{"formula": "Al4N3P", "sg": "P-43m, cubic", "xc": "LDA", "formation energy referenced to the F-43m phases of AlP and AlN [meV atom⁻¹]": 284.0}